DFT results

TiSiC₂ (space group P3m1, no. 156) / DFT (r2SCAN) (remark: doubtful) / average electron effective mass 0.30 m₀
In2AlPAs2 (space group I-4m2) / r²SCAN+D3(BJ) / average electron effective mass 0.09 m₀
LuGaGeO₅ (space group Pbam, no. 55) / DFT (r2SCAN) / average electron effective mass 0.34 m₀
Li₃Al₂GaO₆ (space group C2/m, no. 12) / vdW-DF-cx / average electron effective mass 0.49 m₀
zinc-blende CdS (space group F4̄3m, no. 216), at a pressure of 4 GPa / SCAN / average electron effective mass 0.15 m₀ [experiment: CdS (wurtzite, P63mc) at ambient pressure: electron mass = 0.21 m_e (300 K)]
MgZn₂SSe₂ (space group I4̄m2, no. 119) / DFT (PBEsol) / average electron effective mass 0.15 m₀
ZnS (space group F4̄3m, no. 216), constrained to the ZnSe lattice / PBE+SOC / average electron effective mass 0.13 m₀ [experiment: unstrained ZnS (zincblende, F-43m): electron mass = 0.3 m_e (298 K)]
Al3NP2 (space group P3m1) / DFT (r2SCAN) / average electron effective mass 0.21 m₀
rock-salt CaSe, at a pressure of 3 GPa / optB88-vdW / average electron effective mass 0.38 m₀
dolomite CaMgC₂O₆ (space group R3̄, no. 148) / DFT (PBEsol) / average electron effective mass 2.12 m₀
hexagonal La₂O₂S, at a pressure of 16 GPa / PBEsol+D3 (remark: doubtful) / average electron effective mass 0.88 m₀
AlBPSb (space group P3m1, no. 156), at a pressure of 3 GPa / DFT (PBEsol) / average electron effective mass 0.26 m₀
KMgP (space group P4/nmm, no. 129) / LDA (VWN) / average electron effective mass 0.19 m₀
InAlP2 (space group P3m1) / SCAN / average electron effective mass 0.36 m₀
ZnGa₂Se₄ (space group I4̄, no. 82), constrained to the ZnGa₂S₄ lattice / PBE+D4 / average electron effective mass 0.16 m₀
SnCdTe₂, sheet / DFT (r2SCAN) / average electron effective mass 0.32 m₀
GeSi3O8 (space group C2), +1.6% biaxial strain in the (001) plane, other dimensions held / DFT-LDA / average electron effective mass 0.58 m₀
SnI₂ (space group Pnma, no. 62) / r²SCAN+rVV10 / average electron effective mass 0.45 m₀
TlTaF₆ (space group R3̄, no. 148) / DFT (r2SCAN) / average electron effective mass 7.81 m₀
MgGa₂GeN₄ (space group I4̄, no. 82) / DFT (r2SCAN) / average electron effective mass 0.20 m₀
CaF₂ (space group Fm3̄m, no. 225), -2% (001) biaxial strain / PBE+D3(BJ) / average electron effective mass 0.56 m₀
ordered Ga₀.₂₅Al₀.₇₅P₀.₅As₀.₅ (space group Pm, no. 6), ε = +2.4% along [001], all other strain components zero / PBEsol+SOC / average electron effective mass 0.16 m₀
AlBN₂ (space group P4̄m2, no. 115), -1% (110) biaxial strain / DFT (PBEsol) / average electron effective mass 0.43 m₀
AgAlTe₂ (space group P4̄m2, no. 115) / r²SCAN+rVV10 / average electron effective mass 0.16 m₀